CdHg3Pb2Si2P8 in C2 was studied in PET-OMAD-S (machine-learned potential), where its unit cell volume (32 atoms) equals 754.2 Å³.
Within r2SCANh, InAlSiO4 in P2_1/c is found to have a unit cell volume (Z = 4) of 420.0 Å³.
zincblende tin monocarbide was studied in PBE, where its cell volume V equals 131.7 Å³ and its number of atoms in the cell equals 8.
Within SevenNet-l3i5+D3(BJ) (machine-learned potential), Sn4S7Se in P3m1 is found to have a unit cell volume of 280.4 Å³ and a number of formula units Z of 1.
MnFeRu4Sn2 in P4/mmm was studied in r2SCAN, where its volume of the unit cell (8 atoms) equals 119.0 Å³.
Within Stillinger-Weber (force field), Cd5S3Te2 in Imm2 is found to have a unit cell volume of 563.8 Å³ and a number of atoms in the cell of 20.
HfZrV6Ge4 in Amm2 was studied in PBEsol, where its unit-cell volume equals 361.0 Å³, its number of formula units Z equals 2 and its volume per atom equals 15.04 Å³.
V2Ti2CN3 in Pmm2 was studied in PBE, where its unit cell volume equals 74.37 Å³ and its number of formula units Z equals 1.
Within r2SCAN, BaPaUO6 in P-31c is found to have a unit-cell volume of 331.7 Å³ and a number of formula units Z of 2.
PrLuAgZn in P4mm was studied in SevenNet-l3i5 (machine-learned potential), where its unit cell volume (4 atoms) equals 96.16 Å³.
CrPt5P in P4/mmm was studied in MACE-MPA-0 (machine-learned potential), where its volume of the conventional unit cell equals 106.8 Å³, its number of formula units Z equals 1 and its volume per atom equals 15.25 Å³.
Se5S3 in P1 was studied in LDA (remark: doubtful: it relaxed to a cell whose proportions differ from the given one's by over 8%), where its volume of the conventional unit cell equals 195.1 Å³, its number of formula units Z equals 1 and its volume per atom equals 24.39 Å³.
AuTa3O8 in Ibam was studied in r2SCAN, where its cell volume equals 546.2 Å³, its number of formula units Z equals 4 and its volume per atom equals 11.38 Å³.
Ta7Fe in I4/mmm was studied in vdW-DF2, where its unit cell volume equals 292.4 Å³ and its number of formula units Z equals 2.
Within r2SCAN, Pd2AlGe in Fm-3m is found to have a volume of the unit cell (Z = 4) of 235.8 Å³.
TiCrRu5Ir in Amm2 was studied in PBEsol, where its volume of the conventional unit cell (Z = 2) equals 215.1 Å³ and its volume per atom equals 13.44 Å³.
Within r2SCAN, Be2BO2(BO3) in Ima2 is found to have a unit cell volume (Z = 4) of 303.5 Å³.
HfTiC2 in R-3m was studied in PET-OMAD-S (machine-learned potential), where its volume of the conventional unit cell (hexagonal axes) equals 133.1 Å³ and its number of formula units Z equals 3.
Within LDA, Li3Cd in Fm-3m is found to have a volume of the conventional unit cell (Z = 4) of 264.7 Å³.
Within r2SCAN, Ba2Pd12P7 in P-3 is found to have a unit cell volume (Z = 1) of 349.9 Å³.
Within PBEsol, LaCaBi in I4/mmm is found to have a unit cell volume (Z = 4) of 383.5 Å³ and a volume per atom of 31.96 Å³.
hexagonal lithium iodate was studied in PBE, where its cell volume V (10 atoms) equals 139.4 Å³.
Ca2TiWO6 in P2_1/c was studied in r2SCAN+U, where its cell volume equals 232.4 Å³ and its number of atoms in the cell equals 20.
Within PBE, SrMg2Sb2 in P-3m1 is found to have a unit-cell volume (Z = 1) of 153.7 Å³.
Ga5AlP6 in Pm was studied in PBEsol, where its unit cell volume equals 241.8 Å³ and its number of atoms in the cell equals 12.
LaNiRhGaP in P4/nmm was studied in r2SCAN, where its unit cell volume (10 atoms) equals 170.2 Å³ and its volume per atom equals 17.02 Å³.
Pt4ZnO8 in R-3m was studied in CHGNet 0.3.0 (machine-learned potential), where its unit cell volume (hexagonal axes, Z = 3) equals 508.2 Å³.
Within r2SCAN, RbNaIn2Te4 in P4/mcc is found to have a volume of the unit cell of 550.9 Å³, a number of formula units Z of 2 and a volume per atom of 34.43 Å³.
Within r2SCAN, RbHClF in Ima2 is found to have a cell volume V (Z = 4) of 347.7 Å³.
Within PET-OMat-S (machine-learned potential), PtPdCo4 in R-3m is found to have a unit-cell volume (hexagonal axes, 18 atoms) of 246.2 Å³.
fluorite-type nickel disilicide was studied in RPBE, where its volume of the unit cell (12 atoms) equals 164.5 Å³ and its volume per atom equals 13.71 Å³.
Within PBE, LuTaO4 (lutetium orthotantalate) in P2/c is found to have a volume of the conventional unit cell of 149.0 Å³, a number of atoms in the cell of 12 and a volume per atom of 12.42 Å³.